Simulation summary

With r2SCAN, we obtain for orthorhombic PaIrGe (Pnma) a unit cell volume (Z = 4) of 229.3 Å³.

With PET-OMat-S (machine-learned potential), we obtain for ZrTe (I41md) a unit cell volume (8 atoms) of 194.5 Å³.

With r2SCAN-L, we obtain for tetragonal TaRuCu (I4mm) a unit cell volume of 88.24 Å³ and a number of atoms in the cell of 6.

Calculations on tetragonal Sn₅STe₄ (I4/mmm) with PBE yield a unit cell volume of 628.5 Å³ and a number of formula units Z of 2.

Calculations on rhombohedral Hf₄CP (R3m) with r2SCAN yield a unit cell volume (hexagonal axes, Z = 3) of 323.3 Å³.

Calculations on rhombohedral Li₂CdSi (R3̄m) with r2SCAN yield a unit cell volume (hexagonal axes) of 382.3 Å³ and a number of formula units Z of 6.

With MACE-MPA-0 (machine-learned potential), we obtain for Si2CGe (Pmn21) a unit cell volume of 123.7 Å³, a number of atoms in the cell of 8 and a volume per atom of 15.46 Å³.

With r2SCAN, we obtain for orthorhombic CsDyZnSe₃ (Cmcm) a unit cell volume of 731.0 Å³ and a number of formula units Z of 4.

With r2SCAN, we obtain for tetragonal SrCdSbF (P4/nmm) a unit cell volume of 189.9 Å³ and a number of formula units Z of 2.

Calculations on cubic LaPd (Fm3̄m) with r2SCAN yield a unit cell volume (Z = 4) of 218.8 Å³.

With PBEsol, we obtain for trigonal CaLa₃Al₈ (P3m1) a unit cell volume (12 atoms) of 259.9 Å³.

Calculations on BaB4S7 (Pmn21) with r2SCAN+rVV10 yield a unit cell volume (24 atoms) of 396.0 Å³.

Calculations on rhombohedral LiWSbO₆ (R3) with r2SCAN yield a unit cell volume (hexagonal axes) of 302.7 Å³ and a number of formula units Z of 3.

Calculations on Ti2S3 (R-3) with HSE06 yield a unit cell volume (hexagonal axes) of 521.1 Å³ and a number of formula units Z of 6.

Calculations on cubic Hf₂Ru₆C (Fm3̄m) with r2SCAN yield a unit cell volume of 505.4 Å³ and a number of atoms in the cell of 36.

Calculations on tetragonal PdS with PBEsol yield a unit cell volume (16 atoms) of 271.0 Å³.

With SevenNet-l3i5 (machine-learned potential), we obtain for monoclinic Mn₂BiSe (C2/m) a unit cell volume of 170.8 Å³ and a number of atoms in the cell of 8.

With r2SCAN, we obtain for orthorhombic CoNi₃B₄ (Amm2) a unit cell volume of 125.1 Å³ and a number of formula units Z of 2.

Calculations on orthorhombic NbPd₆Cu (Amm2) with r2SCAN yield a unit cell volume (48 atoms) of 708.4 Å³ and a volume per atom of 14.76 Å³.

Calculations on monoclinic Ca₃Cu₂Sn₄ (C2/m) with r2SCAN yield a unit cell volume of 439.9 Å³ and a number of atoms in the cell of 18.

With MACE-MPA-0 (machine-learned potential), we obtain for cubic NaBaTiBiO₆ (F4̄3m) a unit cell volume (Z = 4) of 555.1 Å³.

Calculations on tetragonal AgIn₂PSe₂ (I4̄m2) with r2SCAN+rVV10 yield a unit cell volume (12 atoms) of 322.6 Å³.

With r2SCAN+U, we obtain for trigonal BaCaFe₄O₈ (P3̄1m) a unit cell volume of 196.0 Å³, a number of formula units Z of 1 and a volume per atom of 14.00 Å³.

Calculations on tetragonal YNiHgSi₂ (I4̄m2) with SevenNet-l3i5 (machine-learned potential) yield a unit cell volume of 177.9 Å³ and a number of formula units Z of 2.

With PBEsol, we obtain for rhombohedral SrCoNi₂ (R3̄m) a unit cell volume (hexagonal axes, Z = 3) of 214.1 Å³.

With r2SCAN, we obtain for Gd2Mo4O15 (P-1) a unit cell volume (Z = 3) of 958.2 Å³.

With PBEsol, we obtain for tetragonal AuAg₃ (I4/mmm) a unit cell volume (8 atoms) of 133.7 Å³.

Calculations on tetragonal Cs₂KOCl (P4/mmm) with HSE06 yield a unit cell volume (Z = 1) of 174.9 Å³.

Calculations on hexagonal Sr₅Al₅Si (P6̄m2) with r2SCAN yield a unit cell volume of 306.6 Å³ and a number of atoms in the cell of 11.

With r2SCAN, we obtain for hexagonal ZrN (P6₃/mmc) a unit cell volume (4 atoms) of 48.28 Å³ and a volume per atom of 12.07 Å³.

Calculations on monoclinic Ag₃Sb₄Te₈ (P2/m) with r2SCAN+rVV10 yield a unit cell volume of 949.5 Å³ and a number of atoms in the cell of 30.

Calculations on orthorhombic ScCuOTe (Pmm2) with PBE yield a unit cell volume of 74.17 Å³ and a number of atoms in the cell of 4.